Simulation summary

Formula & Symmetry & Method & Result \\
\hline
Bi₂Rb₂CsCl₉ & #164 & r2SCAN+rVV10 & hole mass (in the ab plane) 2.8 m_e; hole mass (along c) 0.57 m_e \\
TiMnCaSrO₆ & #99 & r2SCAN+U & hole mass (in the ab plane) 1.1 m_e; hole mass (along c) 30 m_e \\
Cu2Mo(NH3)4(CN)8 & Fdd2 & r2SCAN+rVV10 & hole mass (along a) 8.5 m_e; hole mass (along b) 8.5 m_e; hole mass (along c) 14 m_e \\
C₁₄H₈N₂ & #15 & r2SCAN+rVV10 & hole mass (along b) 1.1 m_e; hole mass (at 7° from [101]) 3.7 m_e; hole mass (at 10° from [10−1]) 37 m_e \\
MgCsPO₄ & #14 & r2SCAN meta-GGA & hole mass (along b) 3.6 m_e; hole mass (at 10° from a) 14 m_e; hole mass (at 10° from the normal to the ab plane) 38 m_e \\
MnRb₂Se₂ & #72 & r2SCAN+rVV10 & hole mass (along c) 3.0 m_e; hole mass (along a) 20 m_e; hole mass (along b) 33 m_e \\
NpPdCd₂O₆ & #12 & r2SCAN meta-GGA & hole mass (along b) 1.6 m_e; hole mass (at 4° from c) 2.8 m_e; hole mass (at 4° from the normal to the bc plane) 24 m_e \\